[r²SCAN] MgNiSi2 (#11): unit cell volume = 117.9 Å³, number of atoms in the cell = 8, volume per atom = 14.74 Å³
[GFN1-xTB (tight binding)] Ti7V (P-6m2): unit cell volume (Z = 1) = 139.5 Å³